DFT results

formula; symmetry; system; theory; result
Ca2Yb2Sb2Te; P212121; temperature: 300; r2SCAN+rVV10; r2SCAN BTE lattice thermal conductivity along c at room temperature 1.30 W/(m·K)
half-Heusler LiCdAs; F-43m; temperature: 300, grain: 50; DFT-r2SCAN; "r2SCAN BTE lattice thermal conductivity along c at room temperature 7.51 W/(m·K); ratio of polycrystalline to single-crystal lattice thermal conductivity for 50 nm grains at room temperature in r2SCAN 28 %"
Pb3SnSiS7; P63; temperature: 300; DFT-r2SCAN; r2SCAN BTE lattice thermal conductivity along c at room temperature 0.74 W/(m·K)
LiSi6As3; Cc; temperature: 300, grain: 50; DFT-r2SCAN; "r2SCAN BTE lattice thermal conductivity along c at room temperature 15.10 W/(m·K); ratio of polycrystalline to single-crystal lattice thermal conductivity for 50 nm grains at room temperature in r2SCAN 28 %"